Ba6AgN2 (C2/m) / r2SCAN+rVV10 / intraband plasma frequency: 1.47 eV / RMS Fermi velocity: 2.95 ×10⁵ m/s / λ × ρ_0: 71.1 ×10⁻¹⁶ Ω m² / minimum plasma frequency: 0.96 eV / largest principal plasma frequency: 1.84 eV / resistivity–mean free path product along the best axis: 46.3 ×10⁻¹⁶ Ω m²
HfCoAl4 (Pmma) / DFT (r2SCAN) / avg. Bader charge (Hf): 1.22 e / avg. Bader charge (Co): -4.56 e / avg. Bader charge (Al): 0.83 e
Ac2MgTiO6 (R-3) / hybrid DFT (HSE06) / calculated minimum direct band gap: 5.01 eV
Bi3MnS6 (P2_1/m) / DFT (r2SCAN) / magnetic transition temperature (MFA): 225 K / Weiss constant θ: 23 K / magnon energy bandwidth: 45 meV / maximum spin-wave velocity: 9.5 km s⁻¹
Ba3SrSi8O8N8 (P1), electrons / r2SCAN + SOC / thermopower S with 1e+18 carriers/cm³ at 300 K: -522 μV/K / thermopower S with 1e+19 carriers/cm³ at 300 K: -324 μV/K / thermopower S with 1e+20 carriers/cm³ at 300 K: -129 μV/K / thermopower S with 1e+21 carriers/cm³ at 300 K: -15 μV/K
LaWO4Cl (Pnma) / r2SCAN shifted to the HSE06 gap / threshold energy for direct absorption of 1 per micrometer: 5.09 eV / calculated offset of the absorption onset above the band gap: 0.36 eV / threshold energy for direct absorption of 10 per micrometer: 5.66 eV / α_dir(589 nm): 0.00 per μm / photovoltaic efficiency limit of a 0.5 μm film from direct optical transitions: 0.0 %
Rb2NiF4 (I4/mmm) / r2SCAN+U / highest lattice vibrational frequency: 480 cm⁻¹ / highest Γ-point LO phonon wavenumber: 445 cm⁻¹ / mean phonon frequency: 204 cm⁻¹ / Debye temperature from the mean phonon frequency: 391 K / largest gap in the phonon spectrum: 0 cm⁻¹ / energy of zero-point lattice vibrations: 37.9 meV per atom
Sc4BBi2 (103) (I4/mmm), outermost layer a half layer of Sc, subsurface Sc and Bi / DFT (r2SCAN) / isotropic part of the surface stress tensor (positive for tension): 0.4 N/m
SrNi2GaSi (P4/nmm) / DFT (PBEsol) / near-Fermi-level density of states (DOS, window half-width ≈ 0.4 eV): 0.679 states/eV per atom
Li2Tl2NiF6 (R-3m) / hybrid DFT (HSE06) / calculated band-gap energy: 5.25 eV
BaSrZrSnO6 (F-43m) / DFT (r2SCAN) / bulk modulus: 165 GPa
Nb2V3W (R-3m) / DFT (r2SCAN) / avg. Bader charge (Nb): 0.67 e / avg. Bader charge (V): 0.13 e / avg. Bader charge (W): -1.71 e
BaCaOSe (P6_3mc), at the lattice parameters of BaCaOS / LC-ωPBE / calculated minimum direct energy gap: 8.913 eV
SrCa5S6 (C2/m), calculated at 300 K / DFT (r2SCAN) / frequency at 50% cumulative lattice thermal conductivity for 100 nm grains: 110 cm⁻¹ / frequency at 90% cumulative lattice thermal conductivity for 100 nm grains: 201 cm⁻¹
Hf4Zr4TlSi8Sb4Te4 (Cmmm) / r2SCAN+rVV10 / calculated band-gap energy: 0.00 eV
C9H21AuBr5P (Cc) / r2SCAN+rVV10 / first-neighbor distance r(C–H): 1.09 Å / first-neighbor distance r(C–P): 1.83 Å / first-neighbor distance r(Au–P): 2.35 Å / shortest Br–Br bond length: 2.40 Å / first-neighbor distance r(Au–Br): 2.43 Å
MnAl4 (Cm) / DFT (r2SCAN) / bulk modulus: 92 GPa
SrAu2GeSe4 (I222) / r2SCAN+rVV10 shifted to the HSE06 gap / RI at 589 nm (along a): 3.28 / RI at 589 nm (along b): 2.87 / n_c(589 nm): 3.30
Ba3Ga2Al3 (P6_3/mmc) / DFT (r2SCAN) / resistivity ρ at 300 K: 96.0 μΩ·cm
Rb3U2PuS6 (C2/m) / r2SCAN+rVV10 / intraband plasma frequency: 0.51 eV / RMS Fermi velocity: 1.23 ×10⁵ m/s / λ × ρ_0: 265 ×10⁻¹⁶ Ω m² / minimum plasma frequency: 0.15 eV / largest principal plasma frequency: 0.76 eV / resistivity–mean free path product along the best axis: 127 ×10⁻¹⁶ Ω m²
Pb2(BO3)Br (P321), bromine vacancy (V_Br) / DD-RSH-CAM / (1+/0) thermodynamic transition level above the valence band edge: 4.21 eV / (1+/0) thermodynamic transition level below the conduction band edge: 1.05 eV / (0/1-) thermodynamic transition level above the valence band edge: 4.56 eV / (0/1-) thermodynamic transition level below the conduction band edge: 0.69 eV
Na3Ho2ErS6 (C2/m) / hybrid DFT (HSE06) (remark: 4f levels left out) / calculated minimum direct band gap: 3.64 eV
AuTiF6 (P-1) / hybrid DFT (HSE06) / maximum absolute local magnetic moment on Au (atomic-sphere integration): 0.64 μ_B
Y3Sc7Pt4 (C2/m) / DFT (r2SCAN) / magnetic moment: 0.22 μB per atom